Simulation summary

Q: What does DFT-r2SCAN give for BaCu3In2 (space group Cmcm, No. 63)?
A: The mean Bader charge on barium atoms is 1.25 e, the mean Bader charge on copper atoms is -0.43 e and the mean Bader charge on indium atoms is 0.02 e.

Q: What does r2SCAN+rVV10 give for HgGe2I4 (space group R-3m, No. 166)?
A: The mean Bader charge on mercury atoms is -0.01 e, the mean Bader charge on germanium atoms is 0.74 e and the mean Bader charge on iodine atoms is -0.37 e.

Q: What does DFT-r2SCAN give for LiLaGeO4 (space group Pbcn, No. 60)?
A: The mean Bader charge on lithium atoms is 0.90 e, the mean Bader charge on lanthanum atoms is 2.21 e, the mean Bader charge on germanium atoms is 2.43 e and the mean Bader charge on oxygen atoms is -1.38 e.

Task: estimate the r2SCAN+rVV10 result for C12H17NO7 (space group C2, No. 5).
Answer: mean Bader charge on carbon atoms 0.67 e, mean Bader charge on hydrogen atoms 0.08 e, mean Bader charge on oxygen atoms -1.16 e and mean Bader charge on nitrogen atoms -1.29 e

Q: What does r2SCAN+U give for Rb2LiUCl6 (space group Fm-3m)?
A: The mean Bader charge on rubidium atoms is 0.90 e, the mean Bader charge on lithium atoms is 0.92 e, the mean Bader charge on uranium atoms is 2.10 e and the mean Bader charge on chlorine atoms is -0.80 e.

Q: What does DFT-r2SCAN give for Y2MgZn4Ga3 (space group P-4m2, No. 115)?
A: The mean Bader charge on yttrium atoms is 1.65 e, the mean Bader charge on magnesium atoms is 1.50 e, the mean Bader charge on zinc atoms is -0.65 e and the mean Bader charge on gallium atoms is -0.74 e.

Q: What does r2SCAN+U give for K3WCl2F6 (space group P-3m1, No. 164)?
A: The mean Bader charge on potassium atoms is 0.88 e, the mean Bader charge on tungsten atoms is 3.19 e, the mean Bader charge on chlorine atoms is -0.83 e and the mean Bader charge on fluorine atoms is -0.70 e.

Q: What does DFT-r2SCAN give for Na3Fe2S4 (space group Pnma, No. 62)?
A: The mean Bader charge on sodium atoms is 0.87 e, the mean Bader charge on iron atoms is 1.07 e and the mean Bader charge on sulfur atoms is -1.19 e.

Task: estimate the DFT-r2SCAN result for Ba3ZnAl4 (space group Pmmn, No. 59).
Answer: mean Bader charge on barium atoms 1.14 e, mean Bader charge on zinc atoms -1.15 e and mean Bader charge on aluminum atoms -0.57 e

Task: estimate the DFT-r2SCAN result for MgPt2Au8 (space group C2/m).
Answer: mean Bader charge on magnesium atoms 1.66 e, mean Bader charge on platinum atoms -0.11 e and mean Bader charge on gold atoms -0.18 e

Q: What does r2SCAN+rVV10 give for CsCeAuSe3 (space group Cmcm, No. 63)?
A: The mean Bader charge on cesium atoms is 0.80 e, the mean Bader charge on cerium atoms is 1.83 e, the mean Bader charge on gold atoms is -0.15 e and the mean Bader charge on selenium atoms is -0.83 e.

Task: estimate the DFT-r2SCAN result for HoRh3B (space group Pm-3m, No. 221).
Answer: mean Bader charge on holmium atoms 1.66 e, mean Bader charge on rhodium atoms -0.54 e and mean Bader charge on boron atoms -0.05 e

Q: What does DFT-r2SCAN give for Mn2CoSi (space group Pmmm, No. 47)?
A: The mean Bader charge on manganese atoms is 0.33 e, the mean Bader charge on cobalt atoms is -0.37 e and the mean Bader charge on silicon atoms is -0.29 e.

Task: estimate the DFT-r2SCAN result for CuRhSnS4 (space group Imma, No. 74).
Answer: mean Bader charge on copper atoms 0.59 e, mean Bader charge on rhodium atoms 0.64 e, mean Bader charge on tin atoms 1.66 e and mean Bader charge on sulfur atoms -0.72 e

Task: estimate the DFT-r2SCAN result for Cu2Ge (space group P4/nmm).
Answer: mean Bader charge on copper atoms 0.02 e and mean Bader charge on germanium atoms -0.04 e

Q: What does DFT-r2SCAN give for Nb4MoRu (space group P4/mmm, No. 123)?
A: The mean Bader charge on niobium atoms is 0.46 e, the mean Bader charge on molybdenum atoms is -0.59 e and the mean Bader charge on ruthenium atoms is -1.24 e.

Task: estimate the DFT-r2SCAN result for Ca2Au3Al4Sn (space group P-4m2, No. 115).
Answer: mean Bader charge on calcium atoms 1.42 e, mean Bader charge on gold atoms -2.61 e, mean Bader charge on aluminum atoms 1.49 e and mean Bader charge on tin atoms -0.97 e

Q: What does r2SCAN+rVV10 give for SrBi3 (space group Pm-3m)?
A: The mean Bader charge on strontium atoms is 1.34 e and the mean Bader charge on bismuth atoms is -0.45 e.

Task: estimate the r2SCAN+rVV10 result for PbSnTe2 (space group P4/mmm).
Answer: mean Bader charge on lead atoms 0.75 e, mean Bader charge on tin atoms 0.70 e and mean Bader charge on tellurium atoms -0.72 e

Task: estimate the DFT-r2SCAN result for Ca2Zn16Al (space group R3m, No. 160).
Answer: mean Bader charge on calcium atoms 1.35 e, mean Bader charge on zinc atoms -0.20 e and mean Bader charge on aluminum atoms 0.54 e

Task: estimate the DFT-r2SCAN result for Tm3Mg2Al2 (space group Cmmm, No. 65).
Answer: mean Bader charge on thulium atoms 0.89 e, mean Bader charge on magnesium atoms -0.10 e and mean Bader charge on aluminum atoms -1.24 e

Task: estimate the DFT-r2SCAN result for Ba3In4O9 (space group R32).
Answer: mean Bader charge on barium atoms 1.56 e, mean Bader charge on indium atoms 1.91 e and mean Bader charge on oxygen atoms -1.37 e

Q: What does r2SCAN+rVV10 give for C5H3BrO2 (space group P2_1/c, No. 14)?
A: The mean Bader charge on carbon atoms is 0.40 e, the mean Bader charge on hydrogen atoms is 0.14 e, the mean Bader charge on oxygen atoms is -1.19 e and the mean Bader charge on bromine atoms is -0.02 e.

Task: estimate the DFT-r2SCAN result for Y5PdIn4 (space group P4/mmm, No. 123).
Answer: mean Bader charge on yttrium atoms 1.45 e, mean Bader charge on palladium atoms -1.78 e and mean Bader charge on indium atoms -1.37 e

Task: estimate the DFT-r2SCAN result for V4P3 (space group C2/m, No. 12).
Answer: mean Bader charge on vanadium atoms 1.06 e and mean Bader charge on phosphorus atoms -1.41 e

Task: estimate the DFT-r2SCAN result for Y3Cu3Al8 (space group Immm, No. 71).
Answer: mean Bader charge on yttrium atoms 1.54 e, mean Bader charge on copper atoms -1.61 e and mean Bader charge on aluminum atoms 0.03 e

Q: What does DFT-r2SCAN give for Sc5HfAl2 (space group Pbam, No. 55)?
A: The mean Bader charge on scandium atoms is 1.01 e, the mean Bader charge on hafnium atoms is -0.95 e and the mean Bader charge on aluminum atoms is -2.04 e.

Task: estimate the DFT-r2SCAN result for MgTa3Ru4 (space group Pmmm, No. 47).
Answer: mean Bader charge on magnesium atoms 1.59 e, mean Bader charge on tantalum atoms 1.24 e and mean Bader charge on ruthenium atoms -1.33 e

Task: estimate the DFT-r2SCAN result for Er3Pd7P4 (space group C2/m, No. 12).
Answer: mean Bader charge on erbium atoms 1.73 e, mean Bader charge on palladium atoms -0.35 e and mean Bader charge on phosphorus atoms -0.69 e

Task: estimate the DFT-r2SCAN result for NdIr2B2 (space group Fddd, No. 70).
Answer: mean Bader charge on neodymium atoms 1.70 e, mean Bader charge on iridium atoms -0.90 e and mean Bader charge on boron atoms 0.05 e

Task: estimate the DFT-r2SCAN result for ScHfZr2As4 (space group P2/m, No. 10).
Answer: mean Bader charge on scandium atoms 1.62 e, mean Bader charge on hafnium atoms 1.78 e, mean Bader charge on zirconium atoms 1.68 e and mean Bader charge on arsenic atoms -1.69 e

Task: estimate the r2SCAN+rVV10 result for Cs3K3CaI8 (space group R-3m, No. 166).
Answer: mean Bader charge on cesium atoms 0.82 e, mean Bader charge on potassium atoms 0.83 e, mean Bader charge on calcium atoms 1.54 e and mean Bader charge on iodine atoms -0.81 e